r2SCAN meta-GGA predicts that a Ge atom occupying a Sb lattice site in AgSbTe₂ (silver antimony ditelluride) [I4₁/amd] (1 in every 8 substituted) has a mean distance from the doped site to its 6 nearest neighbours of 3.026 Å and a change in volume per atom of -1.474 %. r²SCAN+rVV10 gives AgBiSnSe₄ [Imma] a states at the Fermi level of 0.041 per eV per atom. HSE06 hybrid DFT gives migration of the Au interstitial in zinc-blende boron monoarsenide (-1 charge state) (remark: this method missed its lab check) a migration barrier (within the (1 1 -1) plane) of 1.78 eV. r²SCAN+rVV10 gives RbBBr₄ [Cmcm] an electrons per atom (filled shells, Rb 4p) of 6.0, a band centre from the valence band top (filled shells, Rb 4p) of -9.14 eV, an electrons per atom (filled shells, B 2p) of 2.2, an electrons per atom (filled shells, Br 4p) of 5.3 and a band centre from the valence band top (filled shells, Br 4p) of -1.38 eV. r²SCAN+rVV10 gives InS (indium(II) sulfide) [P6₃/mmc] an energy of formation of -0.7 eV/atom. In experiments on InS (Pnnm), the formation enthalpy is -138 kJ/mol, or -0.715 eV/atom. r²SCAN+U+rVV10 predicts that MnFe₃ScIn₃O₁₂ [Pmma] has a bulk modulus of 192 GPa. r2SCAN meta-GGA predicts that Pb2Cu4CdZnSe8 [P-42m] has a net moment of 0.0 μB/atom. r2SCAN meta-GGA gives a self-trapped electron in BiCoSe [P213] (remark: no self-trapped carrier was found) a trapping energy of 0.00 eV. r2SCAN meta-GGA predicts that YBS3 [P21/c] has an elastic constant (C46) of 4.3 GPa. r2SCAN meta-GGA gives ScTe [P63/mmc] (at 600 K) (remark: metallic, and in good metals electrons carry most of the heat; by r2SCAN, their part is 9 W/(m K) at 300 K; the lattice part leaves out scattering by electrons, so may be too high) a lattice thermal conductivity within one 100 nm grain (a) of 1.6 W/(m K), a lattice thermal conductivity within one 100 nm grain (b) of 1.6 W/(m K) and a lattice thermal conductivity within one 100 nm grain (c) of 2.6 W/(m K). r²SCAN+rVV10 with HSE06 band edges predicts that a C atom occupying an As lattice site in CaAl2Si2-type BaCd₂As₂ [P3̄m1] (at the defect's most favorable μ limit) has a formation energy with Fermi level in mid gap of 3.35 eV. HSE06 hybrid DFT gives a (001)-oriented surface of C₂₆H₃₆Cd₂N₂S₆ [P1̄] (terminated by S (out of CS), with H, CdH₂ (out of CdCH₆), C, 2 C, C, HS, 2 C, 2 C, HS, H, C, 2 C, C, CdCH₆, H, CS and CNH₂ beneath, from the bulk band edges) a surface ionization energy of 5.5 eV. r2SCAN meta-GGA gives spinel Yb₂MgS₄ an energy above hull of 57 meV/atom, a cohesive energy of 4.42 eV/atom, a density of 4.96 g/cm³ and a formation energy with spin-orbit coupling of -1.943 eV/atom. DD-PBE0 predicts that ordered Cs₀.₂₅K₀.₂₅Rb₀.₅LiTe [I4mm] ((001) in-plane biaxial strain of +1.5%) has a calculated band gap of 3.7 eV. r²SCAN, intrinsic part, bands filled at 300 K predicts that Ta6CN [P-31c] has a spin Hall conductivity in r2SCAN with the spin along its own flow of 104 ħ/e S/cm and a spin Hall conductivity in r2SCAN of -915 ħ/e S/cm. r2SCAN meta-GGA predicts that a (100)-oriented surface of CaYAlO₄ (calcium yttrium aluminate) [I4mm] has a surface energy of 1.4 J/m2. HSE06 + spin-orbit coupling gives LiBaSb [P63/mmc] a undoped conductivity over relaxation time (600 K) of 0.00025 ×10¹⁸ per Ω m s and a undoped conductivity over relaxation time (900 K) of 0.014 ×10¹⁸ per Ω m s. r2SCAN meta-GGA gives Ag₂GeO₃ (silver metagermanate) [Cmc2₁] a hole mass (along a) of 1.3 m_e, a hole mass (along c) of 4.5 m_e and a hole mass (along b) of 5.0 m_e. HSE06 hybrid DFT predicts that MnHfN₂ [P3m1] (in the ZnHfN₂ lattice) has a lowest optical phonon at the zone centre (negative if imaginary) of 111.0 cm⁻¹. r2SCAN meta-GGA gives a random alloy of Ge0.333Si2.667N4 [P63/m] a mean nearest neighbour distances (Ge–N) of 1.82 Å and a mean nearest neighbour distances (Si–N) of 1.74 Å. r²SCAN + spin-orbit coupling predicts that valence-band holes in magnesium metasilicate post-perovskite has a Seebeck coefficient at 300 K (doping 1e+18 per cm³) of 764 μV/K, a Seebeck coefficient at 300 K (doping 1e+19 per cm³) of 566 μV/K, a Seebeck coefficient at 300 K (doping 1e+20 per cm³) of 371 μV/K and a Seebeck coefficient at 300 K (doping 1e+21 per cm³) of 195 μV/K. r2SCAN meta-GGA predicts that TaNi₉Sb₂ [P4/mmm] has a field gradient Vzz (Ta) of 4.56 ×10²¹ V/m², a field gradient's asymmetry (Ta) of 0.00, a quadrupole coupling size (Ta) of 350 MHz, a highest NQR line (Ta) of 74.9 MHz, a field gradient Vzz (Sb) of 2.66 ×10²¹ V/m² and a field gradient's asymmetry (Sb) of 0.00. r2SCAN meta-GGA predicts that Ca3Rh2Si4 [C2/m] has an interband ε2 (3 eV) of 11 and an interband ε2 (5 eV) of 6.6. r2SCAN meta-GGA gives BaGa₄O₇ [C2/c] a calculated least direct gap of 3.09 eV.